Computed values

monoclinic ZrO2 (P2_1/c, #14), pair made of a La-on-Zr substitution and a F-on-O substitution (La_Zr–F_O) / hybrid DFT (HSE06) (remark: at or just beyond a band edge in HSE06) / (0/2-) thermodynamic transition level above the valence band edge: 5.25 eV / (0/2-) thermodynamic transition level below the conduction band edge: -0.05 eV
sapphire (Al2O3), pair made of a N-on-O substitution and a Mg-on-Al substitution (N_O–Mg_Al) / DFT (r2SCAN) (remark: Mg_Al–N_O(+4) can rearrange into a lower defect; Mg_Al–N_O(+4) may not be converged) / (4+/3+) thermodynamic transition level above the valence band edge: -0.67 eV
Ga2 O3 (Pbcn, #60), Mg-on-Ga substitution (Mg_Ga) / hybrid DFT (HSE06) / (+/-) thermodynamic transition level above the valence band edge: 1.08 eV / (+/-) thermodynamic transition level below the conduction band edge: 3.21 eV